[LDA] SnGe5Se5Te (P3m1): unit cell volume = 275.5 Å³, number of atoms in the cell = 12
[r2SCAN] ZrW3N4 (Pm-3m): cell volume V (8 atoms) = 84.48 Å³